r2SCAN meta-GGA run on Ba2Zn6Ge3 (space group P-62m, No. 189) finished: volume of the unit cell (Z = 1) = 236.1 Å³
r2SCAN meta-GGA run on Y2Rh5AgGe2 (space group P4/mbm, No. 127) finished: volume of the unit cell (20 atoms) = 337.6 Å³
r2SCAN meta-GGA run on Tl2Ti2O7 (space group C2/m, No. 12) finished: volume of the unit cell = 321.2 Å³, number of formula units Z = 2
r2SCAN meta-GGA run on In2IrO5 (space group C2/c, No. 15) finished: volume of the unit cell = 396.5 Å³, number of atoms in the cell = 32, volume per atom = 12.39 Å³